Computed values

Q: What does DFT (r2SCAN) give for HfTiFe2Ir2Ga2 [P-4m2]?
A: The bulk modulus is 224 GPa.

Q: What does DFT (r2SCAN) give for GaZnPS [R3m]?
A: The bulk modulus is 82 GPa.

Q: What does DFT (r2SCAN) give for BeHgTe2 [I-42d]?
A: The bulk modulus is 49 GPa.

Q: What does DFT (r2SCAN) give for Ni6RuCu [P4/mmm]?
A: The bulk modulus is 212 GPa.

Task: estimate the DFT (r2SCAN) result for Pt3MgCa3 [Cmcm].
Answer: bulk modulus 72 GPa

Q: What does DFT (r2SCAN) give for BaSrNF [R3m]?
A: The bulk modulus is 51 GPa.

Task: estimate the DFT (r2SCAN) result for Al3ZnRu2 [P4/mmm].
Answer: bulk modulus 172 GPa

Q: What does DFT (r2SCAN) give for Ru2MnNb [Fm-3m]?
A: The bulk modulus is 225 GPa.